Computed values

| compound | space group | method | remark | net magnetic moment [μB per formula unit] |
|---|---|---|---|---|
| VCr2B6 | P6/mmm | r²SCAN | - | 0.00 |
| La4MgZn5 | P4/mmm | r²SCAN | - | 0.1 |
| K2Ca(SO4)2 | R-3m | r²SCAN | - | 0.00 |
| TaTiV2Pd12 | I4/mmm | LDA | another spin order may be lower | 3.52 |